crystal, theory, remark, vibrational thermal conductivity at 600 K in the Allen–Feldman model [W m-1 K-1]
"a-PbO–ZrO2–Al2O3 (42.4 mol% PbO, 40 mol% ZrO2, 17.6 mol% Al2O3)", r²SCAN+rVV10, a learned potential made the glass; this method failed its lab check; its conductivities tend to be low, 0.748
a-Te74Si26, r²SCAN+rVV10, a learned potential made the glass; this method failed its lab check; its conductivities tend to be low, 0.119
"a-In2O3–MgO–SnO2–HfO2 (21.2 mol% In2O3, 35.2 mol% MgO, 27.9 mol% SnO2, 15.8 mol% HfO2)", r²SCAN+rVV10, a learned potential made the glass; this method failed its lab check; its conductivities tend to be low, 0.954
"a-La2O3–TiO2–Ta2O5 (30.3 mol% La2O3, 48.5 mol% TiO2, 21.2 mol% Ta2O5)", r²SCAN+rVV10, a learned potential made the glass; this method failed its lab check; its conductivities tend to be low, 0.847